DFT results

Na3P(0001)/SiO2(101) [P4_12_12] heterojunction; r²SCAN+rVV10 with HSE06 band edges; valence offset (film less substrate): 3.85 eV; conduction offset (film less substrate): -2.55 eV
F-43m GaP(110) on Fd-3m Ge(110), fit 3; r²SCAN+rVV10 with HSE06 band edges (remark: this method missed its lab check); valence offset (film less substrate): -1.12 eV; conduction offset (film less substrate): 0.42 eV; vs lab value: the interface of Ge with GaP: valence band offset 0.8 eV (in size, photoemission), conduction band offset 0.77 eV (in size, (110) face, amorphous Ge on GaP(110), photoemission)
Ge(110)/Ga2AsP(112) [zincblende (110)] heterojunction, fit 2; HSE06 hybrid DFT (remark: not checked against measurements); valence offset (film less substrate): 0.82 eV
BaMg2As2(10-11)/ScAlO3(001) heterojunction; r²SCAN+rVV10 with HSE06 band edges; valence offset (film less substrate): 3.39 eV; conduction offset (film less substrate): -1.58 eV